formula	symmetry	functional	unit cell volume (Z = 1) [Å³]	volume per atom [Å³]
TcCuAl2	P4/mmm, no. 123	r2SCAN meta-GGA	53.08	13.27